First-principles data

| crystal | symmetry | method | result |
|---|---|---|---|
| Al₂Cu₂PdIrTi₂ | P4̄m2, no. 115 | DFT-r2SCAN | volume of the unit cell (Z = 1) 112.6 Å³ |
| V₃Ag₂S₆Te | P6̄2m, no. 189 | DFT-r2SCAN | volume of the unit cell (12 atoms) 213.0 Å³ |
| CuY₂Ge | Amm2, no. 38 | PET-OMAD-S (machine-learned potential) | volume of the unit cell (8 atoms) 174.1 Å³; volume per atom 21.76 Å³ |
| Co₂FeMn | Imm2, no. 44 | MEAM (force field) | volume of the unit cell (Z = 2) 91.76 Å³ |
| half-Heusler RhZrSb | - | DFT (LDA) | volume of the unit cell (Z = 4) 242.3 Å³ |
| SnTiS₄ | Imma, no. 74 | PET-OMat-S (machine-learned potential) | volume of the unit cell 536.2 Å³; number of atoms in the cell 24 |
| LiCs₂SbCl₆ | Fm3̄m, no. 225 | DFT-PBEsol | volume of the unit cell 1124 Å³; number of atoms in the cell 40 |
| CuRu₃Y₂ | R3̄m, no. 166 | PET-OMat-S (machine-learned potential) | volume of the unit cell (hexagonal axes) 315.4 Å³; number of atoms in the cell 18 |
| VZrGe | I4/mmm, no. 139 | r2SCAN+rVV10 | volume of the unit cell (Z = 4) 201.0 Å³; volume per atom 16.75 Å³ |
| NiAl5 | C2/m | DFT-PBEsol | volume of the unit cell (12 atoms) 175.2 Å³ |
| Ga₃PdAgRhY₃ | P6̄, no. 174 | DFT-PBEsol | volume of the unit cell 173.7 Å³; number of formula units Z 1 |
| ZnCu₂BSe₃Br | Pmn2₁, no. 31 | DFT-HSE06 | volume of the unit cell 332.6 Å³; number of atoms in the cell 16; volume per atom 20.79 Å³ |